crystal	space group	method	result	expt.
Cu₂Ga₃Y₃	#63	r2SCAN	shear modulus 49 GPa; Young's modulus 123 GPa	-
Cr9CoB6	I4/m	PBEsol	shear modulus 192 GPa; Young's modulus 480 GPa	-
In4(P2S6)3	P21/c	r²SCAN+rVV10	shear modulus 17.4 GPa; Young's modulus 43.3 GPa; Poisson ratio 0.24; density 3.23 g/cm³; hydrostatic bulk modulus 23.8 GPa; universal anisotropy index 3.7	density 3.24 g/cm³ (low-temperature monoclinic, single crystal)
Ag₂Pd₅Pt₂	#2	r2SCAN	shear modulus 54.6 GPa; Young's modulus 149 GPa; Poisson ratio 0.36; density 13.6 g/cm³; hydrostatic bulk modulus 180 GPa; universal anisotropy index 1.3	-
Lu(CH₃ON)₂(HCO₂)₃	#5	r2SCAN	shear modulus 16.7 GPa; Young's modulus 44.1 GPa; Poisson ratio 0.32; density 2.77 g/cm³; hydrostatic bulk modulus 39.6 GPa; universal anisotropy index 0.54	-
PtZn₄Zr₅	#123	r2SCAN	shear modulus 36.3 GPa; Young's modulus 99.1 GPa; Poisson ratio 0.37; density 8.23 g/cm³; hydrostatic bulk modulus 124 GPa; universal anisotropy index 1.9	-
Li15Pd4	I-43d	r2SCAN	shear modulus 13.6 GPa; Young's modulus 35.6 GPa; Poisson ratio 0.30; density 2.95 g/cm³; hydrostatic bulk modulus 30.3 GPa; universal anisotropy index 0.40	-
HfMoMn	Imma	r2SCAN	shear modulus 73 GPa; Young's modulus 191 GPa	-
GaCl₂ (gallium(II) chloride)	#52	r²SCAN+rVV10	shear modulus 7.4 GPa; Young's modulus 19.3 GPa; Poisson ratio 0.31; density 2.96 g/cm³; hydrostatic bulk modulus 16.5 GPa; universal anisotropy index 0.75	density 2.74 g/cm³ (orthorhombic, 298 K)
CuMg₆Rh₂	#136	r2SCAN	shear modulus 26.9 GPa; Young's modulus 72.2 GPa; Poisson ratio 0.34; density 4.57 g/cm³; hydrostatic bulk modulus 77.4 GPa; universal anisotropy index 4.5	-
NiAs-type PtBi	P63/mmc	r2SCAN	shear modulus 32 GPa; Young's modulus 89 GPa	-
CoIr₃LaNi	#187	r2SCAN	shear modulus 81 GPa; Young's modulus 215 GPa	-
Sr3Ni2Cu4P6	Immm	r2SCAN	shear modulus 50 GPa; Young's modulus 125 GPa	-
Ge₄InLa₄Ni₂	#12	r2SCAN	shear modulus 41.3 GPa; Young's modulus 105 GPa; Poisson ratio 0.27; density 7.15 g/cm³; hydrostatic bulk modulus 77.0 GPa; universal anisotropy index 0.79	-
GePt₂Y	#63	r2SCAN	shear modulus 60.8 GPa; Young's modulus 162 GPa; Poisson ratio 0.33; density 12.7 g/cm³; hydrostatic bulk modulus 155 GPa; universal anisotropy index 0.91	-
GeO₂ (germania)	#122	r2SCAN	shear modulus 19 GPa; Young's modulus 47 GPa	GeO2 (amorphous): shear modulus 18 GPa; GeO2 (amorphous, glass): Young's modulus 43.3 GPa